crystal; space group; case; method; remark; result; lab value
ZnO (zinc oxide); F-43m, no. 216; As substituting for Zn, substitution level 1/16; HSE06; -; "calculated maximum bandgap in the neighbourhood of the Fermi energy 1.902 eV; calculated HOMO-LUMO gap 0.000 eV"; undoped ZnO (zinc blende, F-43m): band gap 3.27 eV
Sc₃InGa₂N₆ (scandium indium gallium nitride); Pm, no. 6; P substituting for N (next to 3 Ga and 3 Sc), substitution level 1/12; HSE06; -; "calculated maximum bandgap in the neighbourhood of the Fermi energy 1.602 eV; calculated HOMO-LUMO gap 1.602 eV"; -
ordered Mg₀.₂₅Hg₀.₂₅Zn₀.₅Te; I-4, no. 82; Ga substituting for Zn (site 1 of 2), substitution level 1/8; HSE06; -; "calculated maximum bandgap in the neighbourhood of the Fermi energy 1.328 eV; calculated HOMO-LUMO gap 0.000 eV"; -
MgTiF₆ (magnesium titanium fluoride); R-3, no. 148; -; DD-r²SCANH; -; "calculated maximum bandgap in the neighbourhood of the Fermi energy 10.67 eV; calculated HOMO-LUMO gap 10.67 eV"; -
BeCd₂Zn₅Te₈ (beryllium cadmium zinc telluride); R3m, no. 160; neutral Te antisite on the Cd site (site 2 of 2), supercell size: 48 atoms; M11; -; "calculated maximum bandgap in the neighbourhood of the Fermi energy 4.899 eV; calculated HOMO-LUMO gap 4.899 eV; total spin magnetic moment of the cell 2 μ_B; maximum site-projected spin moment 0.775 μ_B"; -
CsYbI₃ (cesium ytterbium iodide); Pnma, no. 62; Br substituting for I (4-fold site), substitution level 1/24; HSE06; doubtful; "calculated maximum bandgap in the neighbourhood of the Fermi energy 3.348 eV; calculated HOMO-LUMO gap 3.348 eV"; -
Ga₆Al₂NP₇; Pm, no. 6; neutral H in an interstitial position, supercell size: 32 atoms; HSE06; doubtful: a hybrid seldom loses a moment, so this one has probably kept a false state from its start; "calculated maximum bandgap in the neighbourhood of the Fermi energy 1.215 eV; calculated HOMO-LUMO gap 0.000 eV; total spin magnetic moment of the cell 0.000 μ_B; maximum site-projected spin moment 0.000 μ_B"; -
Se₂S; P2₁, no. 4; -; mBEEF; -; "calculated maximum bandgap in the neighbourhood of the Fermi energy 1.918 eV; calculated HOMO-LUMO gap 1.918 eV"; -